Calculated properties

## Bi2CNi4 in #139
r2SCAN results
E_hull: 135 meV atom⁻¹
cohesive energy: 4.26 eV atom⁻¹
DOS at E_F: 0.47 per eV per atom
bare linear specific-heat coefficient γ_b: 7.70 mJ/(mol K²)
density: 10.57 g cm⁻³
E_form (SOC): 0.176 eV atom⁻¹

## SbSc6Se3Si2 in #12
r2SCAN results
E_hull: 40 meV atom⁻¹
cohesive energy: 5.01 eV atom⁻¹
DOS at E_F: 0.22 per eV per atom
bare linear specific-heat coefficient γ_b: 6.1 mJ/(mol K²)
density: 4.41 g cm⁻³
E_form (SOC): -1.377 eV atom⁻¹

## RbAg2HfCl8 in P-1
r2SCAN+rVV10 results
E_hull: 54 meV atom⁻¹
cohesive energy: 3.58 eV atom⁻¹
DOS at E_F: 0.16 per eV per atom
bare linear specific-heat coefficient γ_b: 4.4 mJ/(mol K²)
density: 3.93 g cm⁻³
E_form (SOC): -1.548 eV atom⁻¹

## hexagonal Pt3U
r2SCAN results
E_hull: 0.0 meV atom⁻¹
cohesive energy: 6.51 eV atom⁻¹
DOS at E_F: 1.11 per eV per atom
bare linear specific-heat coefficient γ_b: 10.44 mJ/(mol K²)
density: 19.17 g cm⁻³
E_form (SOC): -0.811 eV atom⁻¹
measured: Sommerfeld coefficient 420 mJ/(mol K²) (hexagonal MgCd3-type), density 19.43 g/cm³ (DO19 type, X-ray density, X-ray diffraction)

## Al2CaZn10 in #69
r2SCAN results
E_hull: 50 meV atom⁻¹
cohesive energy: 1.98 eV atom⁻¹
DOS at E_F: 0.22 per eV per atom
bare linear specific-heat coefficient γ_b: 6.8 mJ/(mol K²)
density: 6.07 g cm⁻³

## Al3La5Mg in #193
r2SCAN results
E_hull: 80 meV atom⁻¹
cohesive energy: 3.84 eV atom⁻¹
DOS at E_F: 1.00 per eV per atom
bare linear specific-heat coefficient γ_b: 21.15 mJ/(mol K²)
density: 4.98 g cm⁻³

## Nb4Ta5Ti in #123
r2SCAN results
E_hull: 30 meV atom⁻¹
cohesive energy: 7.00 eV atom⁻¹
DOS at E_F: 1.27 per eV per atom
bare linear specific-heat coefficient γ_b: 29.8 mJ/(mol K²)
density: 12.23 g cm⁻³
E_form (SOC): 0.019 eV atom⁻¹

## AuO12Sc6 in #148
r2SCAN results
E_hull: 91 meV atom⁻¹
cohesive energy: 6.22 eV atom⁻¹
DOS at E_F: 0.38 per eV per atom
bare linear specific-heat coefficient γ_b: 17.1 mJ/(mol K²)
density: 5.09 g cm⁻³
E_form (SOC): -2.990 eV atom⁻¹

## Au2ErIn in #225
r2SCAN results
remark: 4f levels left out
E_hull: 0.0 meV atom⁻¹
DOS at E_F: 0.38 per eV per atom
bare linear specific-heat coefficient γ_b: 3.64 mJ/(mol K²)
density: 13.69 g cm⁻³
E_form (SOC): -0.785 eV atom⁻¹

## Fe2PtRh in #123
r2SCAN results
E_hull: 31 meV atom⁻¹
cohesive energy: 5.37 eV atom⁻¹
DOS at E_F: 0.55 per eV per atom
bare linear specific-heat coefficient γ_b: 5.20 mJ/(mol K²)
density: 12.56 g cm⁻³
E_form (SOC): -0.248 eV atom⁻¹

## CaNi4B in P6/mmm
r2SCAN results
E_hull: 0.0 meV atom⁻¹
cohesive energy: 4.76 eV atom⁻¹
DOS at E_F: 0.52 per eV per atom
bare linear specific-heat coefficient γ_b: 7.32 mJ/(mol K²)
density: 6.48 g cm⁻³

## Ca2Cu4Ga3Mg in #115
r2SCAN results
E_hull: 62 meV atom⁻¹
cohesive energy: 3.28 eV atom⁻¹
DOS at E_F: 0.45 per eV per atom
bare linear specific-heat coefficient γ_b: 10.7 mJ/(mol K²)
density: 5.22 g cm⁻³